Simulation summary

## rhombohedral Cr2Nb2C3 (space group #166), double counting: fixed, bands: pbesol, kelvin: 600
PBEsol+DMFT at 600 K with a fixed double counting, paramagnetic results
DMFT-calculated electronic gap of the paramagnet: 0.0 eV
effective mass enhancement from dynamical mean-field theory: 1.64
Sommerfeld parameter γ per f.u. in dynamical mean-field theory (DMFT): 15.5 mJ/(mol K²)
largest dynamically screened local magnetic moment along a single axis in the paramagnetic phase (DMFT): 0.66 Bohr magnetons
highest DMFT-calculated instantaneous local moment along the quantization axis: 2.13 Bohr magnetons

## monoclinic IrInO4 (space group #14), double counting: following, kelvin: 600
r²SCAN+DMFT at 600 K, paramagnetic results
DMFT-calculated electronic gap of the paramagnet: 0.0 eV

## hexagonal AlMn2C (space group #194), j: 0.9, double counting: fixed, bands: r2scan, kelvin: 600
r²SCAN+DMFT at 600 K with J = 0.9 eV and a fixed double counting, paramagnetic results
DMFT-calculated electronic gap of the paramagnet: 0.0 eV
largest dynamically screened local magnetic moment along a single axis in the paramagnetic phase (DMFT): 1.67 Bohr magnetons
highest DMFT-calculated instantaneous local moment along the quantization axis: 2.50 Bohr magnetons